DFT results

| Formula | Symmetry | Functional | Molar heat capacity at constant volume at 50 K [J/(mol K)] | Molar heat capacity at constant volume at 100 K [J/(mol K)] | Molar heat capacity at constant volume at 200 K [J/(mol K)] | Molar heat capacity at constant volume at 298 K [J/(mol K)] | Molar heat capacity at constant volume at 600 K [J/(mol K)] | Molar heat capacity at constant volume at 1000 K [J/(mol K)] |
|---|---|---|---|---|---|---|---|---|
| NiCo2SiO4 | Cm | r2SCAN+U | 27.2 | 68.0 | 120.8 | 148.8 | 181.6 | 192.8 |